DFT results

a-Ge-S-Te (36 at.% S and 28 at.% Te, balance Ge)
functional: r2SCAN with HSE06's shift
remark: a learned potential made the glass
n at 1550 nm: 2.954

a-Te-Se-Sb (38 at.% Se and 22 at.% Sb, balance Te)
functional: r2SCAN with HSE06's shift
remark: a learned potential made the glass
n at 1550 nm: 4.281

a-Te-Se-Sb (37 at.% Se and 24 at.% Sb, balance Te)
functional: r2SCAN with HSE06's shift
remark: a learned potential made the glass
n at 1550 nm: 4.324

amorphous As43Ge27Te30
functional: r2SCAN with HSE06's shift
remark: a learned potential made the glass
n at 1550 nm: 4.348

a-Te-Ga-Se (25 at.% Ga and 8 at.% Se, balance Te)
functional: r2SCAN with HSE06's shift
remark: a learned potential made the glass
n at 1550 nm: 3.984

a-Se-Si-As-Sb (19 at.% Si, 9 at.% As and 7 at.% Sb, balance Se)
functional: r2SCAN with HSE06's shift
remark: a learned potential made the glass
n at 1550 nm: 2.414

a-Se-Ge-S (28 at.% Ge and 19 at.% S, balance Se)
functional: r2SCAN with HSE06's shift
remark: a learned potential made the glass
n at 1550 nm: 2.325

amorphous Sb29Ge14Se44Te13
functional: r2SCAN with HSE06's shift
remark: a learned potential made the glass
n at 1550 nm: 3.584